First-principles data

r²SCAN run on Ti3MnB4 (Pmmm) finished: manganese electric field gradient (Vzz) = -3.59 ×10²¹ V/m², (Vxx − Vyy)/Vzz at the Mn site = 0.67, absolute value of eQV_zz/h at the manganese nucleus = 28.7 MHz, max. NQR freq. (Mn) = 8.01 MHz
PBE0 run on beta-Ga2O3 (C2/m), S on O's site next to interstitial Ga (remark: S_O–Ga_i(+7) may not be converged; S_O–Ga_i(+5) may not be converged) finished: (7+/5+) CTL above the VBM = 0.80 eV
r²SCAN run on BaNbF7 (P21/m) finished: Ba RMS displacement per axis at 0 K = 0.039 angstrom, Nb RMS displacement per axis at 0 K = 0.036 angstrom, F RMS displacement per axis at 0 K = 0.070 angstrom
PBEsol run on ZrMnAuS₄ (Imma) finished: cell volume per atom = 19.3 Å3/atom